Simulation summary

## Ir(111) in contact with SiO2(110) (rutile type)
r2SCAN+rVV10 results
interface distance d_int: 2.07 angstrom